First-principles data

1. SrAu6In2Al2 in C2/m: r²SCAN energy above the convex hull 51 meV/atom, cohesive energy of the solid 3.57 eV/atom, DOS at E_F 0.33 per eV per atom, unrenormalized Sommerfeld coefficient γ_0 8.5 mJ/(mol K²), mass per unit volume 11.48 g/cm^3, E_form (SOC) -0.457 eV/atom
2. Y4CuZn2Ga in R-3m: r²SCAN energy above the convex hull 36 meV/atom, cohesive energy of the solid 3.68 eV/atom, DOS at E_F 0.77 per eV per atom, unrenormalized Sommerfeld coefficient γ_0 14.56 mJ/(mol K²), mass per unit volume 5.78 g/cm^3
3. Ba2PtAu3 in Pmm2: r²SCAN energy above the convex hull 40 meV/atom, cohesive energy of the solid 4.13 eV/atom, DOS at E_F 0.33 per eV per atom, unrenormalized Sommerfeld coefficient γ_0 4.62 mJ/(mol K²), mass per unit volume 10.55 g/cm^3, E_form (SOC) -0.764 eV/atom
4. CuGe2As3 in Cc: a learned potential, harmonic, on a structure that the potential relaxed and DFT didn't upper-to-lower edge frequency ratio of the lowest phonon band gap (machine-learning potential, 1 if no gap) 1, ZPE (MLIP) 33.7 meV/atom, MLIP vibrational entropy S_vib at 298 K 196.2 J/(mol K)
5. CsNa3Li12Ge4O16 in I4/m: r²SCAN Cv (T = 50 K) 97 J/(mol K), Cv (T = 100 K) 270 J/(mol K), Cv (T = 200 K) 529 J/(mol K), Cv (T = 298 K) 673 J/(mol K), Cv (T = 600 K) 828 J/(mol K), Cv (T = 1000 K) 871 J/(mol K)
6. Na2Ag3Br8 in C2/m: r2SCAN+rVV10 energy above the convex hull 54 meV/atom, cohesive energy of the solid 2.53 eV/atom, DOS at E_F 0.55 per eV per atom, unrenormalized Sommerfeld coefficient γ_0 16.9 mJ/(mol K²), mass per unit volume 4.50 g/cm^3
7. CoFe2Se4 in C2/m: r²SCAN energy above the convex hull 99 meV/atom, cohesive energy of the solid 3.75 eV/atom, DOS at E_F 0.33 per eV per atom, unrenormalized Sommerfeld coefficient γ_0 5.53 mJ/(mol K²), mass per unit volume 5.86 g/cm^3
8. Mn2VTe4 in C2/m: r²SCAN energy above the convex hull 49 meV/atom, cohesive energy of the solid 3.42 eV/atom, DOS at E_F 0.38 per eV per atom, unrenormalized Sommerfeld coefficient γ_0 6.30 mJ/(mol K²), mass per unit volume 6.25 g/cm^3, E_form (SOC) -0.525 eV/atom